Simulation summary

Calculations on silver bismuth telluride (R-3m, #166) with PBEsol yield a bulk modulus of 59 GPa.
With r2SCAN, we obtain for CuPrSi (P63/mmc, #194) a bulk modulus of 92 GPa.
Calculations on Y2FeCoAl4 (Amm2) with r2SCAN yield a bulk modulus of 89 GPa.
Calculations on KAg2Cl3 (P-3m1) with r2SCAN+rVV10 yield a bulk modulus of 40 GPa.